DFT results

formula, symmetry, functional, result
La2Sc2SnSiO, C2/m, r²SCAN, unit cell volume 645.7 Å³; number of atoms in the cell 28; volume per atom 23.06 Å³
Ca4MgS5, Immm, HSE, unit cell volume (20 atoms) 440.6 Å³
AuTe2Br, "Cm, no. 8", r2SCAN+rVV10, unit cell volume (Z = 2) 238.5 Å³; volume per atom 29.81 Å³
Al2B2P3N, "P3m1, no. 156", r²SCAN, unit cell volume 106.5 Å³; number of formula units Z 1
211 MAX phase Cr2AlC, -, MS2, unit cell volume (Z = 2) 89.68 Å³
Zr2S3Se, "C2/m, no. 12", r2SCAN+D3(BJ), unit cell volume 578.1 Å³; number of formula units Z 4
La2PdAs, "Cmcm, no. 63", PET-OMat-S (machine-learned potential), unit cell volume (16 atoms) 451.0 Å³
CaGa2Si2As2, "R-3m, no. 166", r2SCAN+rVV10, "unit cell volume (hexagonal axes, 42 atoms) 917.3 Å³"